First-principles data

According to DFT (r2SCAN), ScNi9In2 (R-3m, No. 166) has a resistivity–mean free path product along the worst axis of 12.6 ×10⁻¹⁶ Ω m² and a current spin polarization of 14 %.

According to DFT (r2SCAN), Zr2Nb3W (R-3m, No. 166) has a resistivity–mean free path product along the worst axis of 8.48 ×10⁻¹⁶ Ω m².